Calculated properties

## La2Y2O4I3Br [I4mm]
optB88-vdW results
unit cell volume (24 atoms): 591.7 Å³

## TiGeO4 [Cmmm, #65]
PET-OMat-S (machine-learned potential) results
unit cell volume (Z = 2): 123.2 Å³

## NbMo [Cmmm, #65]
DFT-LDA results
unit cell volume: 63.79 Å³
number of formula units Z: 2
volume per atom: 15.95 Å³

## NbPdZn2 [Fm-3m, #225]
r²SCAN results
unit cell volume (16 atoms): 238.6 Å³

## CsGaAsH [P3m1, #156]
r²SCAN results
unit cell volume: 98.56 Å³
number of atoms in the cell: 4
volume per atom: 24.64 Å³

## Au2HfAl [Fm-3m]
r2SCAN0 results
unit cell volume (16 atoms): 281.6 Å³

## CsRbSn2Br6 [P4/mmm, #123]
GGA-PBE results
unit cell volume: 820.0 Å³
number of atoms in the cell: 20

## Ga3Al4As4Sb3 [R3m, #160]
MACE-MPA-0 (machine-learned potential) results
unit cell volume (hexagonal axes): 1087 Å³
number of formula units Z: 3

## Cu2WO4 [Fmm2, #42]
r²SCAN results
unit cell volume (Z = 4): 369.3 Å³

## Zr2WSi6 [C222, #21]
GGA-PBEsol results
unit cell volume (Z = 2): 272.1 Å³

## Hg2OTe [I-42d, #122]
SevenNet-l3i5 (machine-learned potential) results
remark: doubtful: it relaxed to a cell whose proportions differ from the given one's by over 8%
unit cell volume: 408.8 Å³
number of formula units Z: 4

## TaVS5 [P21/m, #11]
optB86b-vdW results
unit cell volume: 364.6 Å³
number of atoms in the cell: 14

## CuInZrTe4 [Pm, #6]
r2SCAN+rVV10 results
unit cell volume: 422.8 Å³
number of formula units Z: 2

## Zn5S2Se3 [I-4m2, #119]
r²SCAN results
unit cell volume: 428.5 Å³
number of formula units Z: 2

## LiCm2HO3 [Immm, #71]
r²SCAN results
unit cell volume: 158.5 Å³
number of atoms in the cell: 14

## PH4Br [P4/nmm, #129]
HSE06+D3 results
unit cell volume: 156.9 Å³
number of formula units Z: 2
volume per atom: 13.08 Å³